Calculated properties

According to harmonic phonons (r²SCAN, with PBEsol's Born charges), tetragonal BiMg30O32 (P4/mmm) has an ω_upper/ω_lower of the lowest phonon gap (r2SCAN, 1 if none) of 1, a vibrational zero-point energy at the r²SCAN level of 71.8 meV/atom, a vib. entropy (298 K, r2SCAN) of 914 J/(mol K), a harmonic vibrational heat capacity at 298 K calculated with r2SCAN of 1172 J/(mol K) and a CV per unit volume at 298 K (r²SCAN, harmonic) of 3.2 MJ/(m³·K).

At the r²SCAN+rVV10 level, K2ThSeS2 (C2/m) shows a vibrational entropy S_vib at T = 50 K of 29.4 J/(mol K), a vibrational entropy S_vib at T = 100 K of 84.0 J/(mol K), a vibrational entropy S_vib at T = 200 K of 168.0 J/(mol K), a vibrational entropy S_vib at T = 298 K of 223.8 J/(mol K), a vibrational entropy S_vib at T = 600 K of 325.8 J/(mol K) and a vibrational entropy S_vib at T = 1000 K of 401.4 J/(mol K).

At the r2SCAN level, monoclinic LaMg9Zn3 (C2/m) shows an energy above hull (E_hull) of 1 meV/atom, an atomization energy per atom of 1.97 eV/atom, a DOS at the Fermi level of 0.33 per eV per atom, a bare Sommerfeld coefficient of 10.1 mJ/(mol K²) and a density of 3.33 g/cm3.

At the PBEsol+DMFT level, the (10-10) surface of hexagonal La3Pt2NiIn3 (P-62m) (6.6-Å-thick slab) shows an electronic specific heat coefficient of 15.417 mJ/(mol K²).

According to r²SCAN+rVV10, tetragonal Tl2CdSnTe4 (I-42m) has a vibrational entropy S_vib at T = 50 K of 116.8 J/(mol K), a vibrational entropy S_vib at T = 100 K of 224.0 J/(mol K), a vibrational entropy S_vib at T = 200 K of 352.0 J/(mol K), a vibrational entropy S_vib at T = 298 K of 429.6 J/(mol K), a vibrational entropy S_vib at T = 600 K of 568.0 J/(mol K) and a vibrational entropy S_vib at T = 1000 K of 669.6 J/(mol K).

According to PBEsol+DMFT, tetragonal Ti4NbGa3 (I4/mcm) has an electronic specific heat coefficient of 35.928 mJ/(mol K²).

At the r2SCAN level, hexagonal Zr6CoAu2 (P-62m) shows an energy above hull (E_hull) of 49 meV/atom, an atomization energy per atom of 5.42 eV/atom, a DOS at the Fermi level of 1.29 per eV per atom, a bare Sommerfeld coefficient of 27.36 mJ/(mol K²), a density of 9.13 g/cm3 and a DFT+SOC formation energy of -0.365 eV/atom.

As measured, ZrO2 (P42/nmc) has a heat capacity of 51.6 J/(mol K) (tetragonal, ceramic, 298 K). At the r²SCAN, quasi-harmonic to first order, at constant pressure, with the electrons' part, if any level, t-zirconium oxide (ZrO2) shows a r2SCAN-calculated heat capacity Cp at room temperature of 57.9 J/(mol K).

According to r2SCAN, triclinic BaAg2ZnF8 (P-1) has a vibrational entropy S_vib at T = 50 K of 42 J/(mol K), a vibrational entropy S_vib at T = 100 K of 121 J/(mol K), a vibrational entropy S_vib at T = 200 K of 259 J/(mol K), a vibrational entropy S_vib at T = 298 K of 361 J/(mol K), a vibrational entropy S_vib at T = 600 K of 557 J/(mol K) and a vibrational entropy S_vib at T = 1000 K of 707 J/(mol K).

At the PBEsol+DMFT level, trigonal VSn4S6Se4 (P3m1) shows an electronic specific heat coefficient of 86.03 mJ/(mol K²).

At the r2SCAN level, beta-K2SO4-type thallium(I) selenate (Tl2SeO4) shows an isochoric heat capacity CV at T = 50 K of 77.0 J/(mol K), an isochoric heat capacity CV at T = 100 K of 99.4 J/(mol K), an isochoric heat capacity CV at T = 200 K of 125.3 J/(mol K), an isochoric heat capacity CV at T = 298 K of 141.4 J/(mol K), an isochoric heat capacity CV at T = 600 K of 163.1 J/(mol K) and an isochoric heat capacity CV at T = 1000 K of 170.1 J/(mol K).

According to PBEsol+DMFT, the (010) surface of orthorhombic IrNi5 (Amm2) (3.8-Å-thick slab) has an electronic specific heat coefficient of 94.08 mJ/(mol K²).